[DFT-r2SCAN] Cs₃Na₂Os₂O₁₁ in P1: conventional cell volume = 341.1 Å³, number of formula units Z = 1
[PBE+D3(BJ)] AlP (aluminum phosphide) in R3̄m: conventional cell volume (hexagonal axes) = 249.7 Å³, number of atoms in the cell = 12
[DFT-PBEsol] FeAl₂ in Fmmm: conventional cell volume (24 atoms) = 352.2 Å³
[DFT-r2SCAN] BeAl2SiN4 in I-42m: conventional cell volume (16 atoms) = 150.5 Å³